PBEsol+DMFT run on VSnSe4 (space group C2/m, monoclinic), nanosheet, 2 layers finished: Sommerfeld coefficient γ = 22.482 mJ/(mol K²)
r2SCAN+U+rVV10 run on Cs3CoBr5 (space group I4/mcm, tetragonal) finished: CV,m at 50 K = 149.4 J/(mol K), CV,m at 100 K = 192.6 J/(mol K), CV,m at 200 K = 214.2 J/(mol K), CV,m at 298 K = 219.6 J/(mol K), CV,m at 600 K = 223.2 J/(mol K), CV,m at 1000 K = 224.1 J/(mol K)
PBEsol+DMFT run on Ru2Ge3 (space group I4/mmm, tetragonal) finished: Sommerfeld coefficient γ = 22.940 mJ/(mol K²) [observed: Ru2Ge3 (room-temperature modification, Pbcn): Sommerfeld coefficient 0.145 mJ/(mol K²) (1.5 to 5 K, heat capacity)]
r2SCAN+U run on manganese(II) selenate (MnSeO4) (space group Pnma, orthorhombic) finished: S_vib(50 K) = 11.4 J/(mol K), S_vib(100 K) = 37.2 J/(mol K), S_vib(200 K) = 87.6 J/(mol K), S_vib(298 K) = 128.4 J/(mol K), S_vib(600 K) = 215.4 J/(mol K), S_vib(1000 K) = 287.4 J/(mol K)
PBEsol+DMFT run on MnRh5Ga6 (space group Immm) finished: Sommerfeld coefficient γ = 15.52 mJ/(mol K²)
PBEsol+DMFT run on Zr2VFe3 (space group R-3m, rhombohedral), at 8 GPa finished: Sommerfeld coefficient γ = 42.438 mJ/(mol K²)
PBEsol+DMFT run on manganese aluminium boride MAB phase (Mn2AlB2) (space group Cmmm, orthorhombic), +2.4% biaxial strain in the (100) plane, other dimensions held finished: Sommerfeld coefficient γ = 27.910 mJ/(mol K²)
r2SCAN+rVV10 run on Sn6Sb2AsTe3 (space group C2/m, monoclinic) finished: energy above the hull (EAH) = 38 meV atom⁻¹, E_coh = 3.20 eV atom⁻¹, electronic DOS g(EF) = 0.55 per eV per atom, bare Sommerfeld coefficient = 15.5 mJ/(mol K²), mass density = 6.78 g cm⁻³, E_form (SOC) = -0.118 eV atom⁻¹
r2SCAN+rVV10 run on Mg3Si2O5(OH)4 (space group P31m, trigonal) finished: CV,m at 50 K = 16 J/(mol K), CV,m at 100 K = 72 J/(mol K), CV,m at 200 K = 191 J/(mol K), CV,m at 298 K = 268 J/(mol K), CV,m at 600 K = 364 J/(mol K), CV,m at 1000 K = 400 J/(mol K) [observed: Mg3Si2O5(OH)4 (chrysotile, antigorite): heat capacity 274.05 J/(mol K) (298 K)]
PBEsol+DMFT run on NbCu3 (space group Fm-3m, cubic) finished: Sommerfeld coefficient γ = 3.736 mJ/(mol K²)
r2SCAN+rVV10 run on melt-quenched amorphous SiAsTe (atomic ratio Si:As:Te = 33:9:58) (remark: a learned potential made the glass) finished: vibrational entropy at 300 K = 4.79 k_B per atom, zero-point energy (ZPE) = 32.0 meV atom⁻¹
DFT-r2SCAN run on SrMg2N2 (space group P-3m1, trigonal) finished: CV,m at 50 K = 12.5 J/(mol K), CV,m at 100 K = 38.5 J/(mol K), CV,m at 200 K = 80.5 J/(mol K), CV,m at 298 K = 100.5 J/(mol K), CV,m at 600 K = 118.0 J/(mol K), CV,m at 1000 K = 122.0 J/(mol K)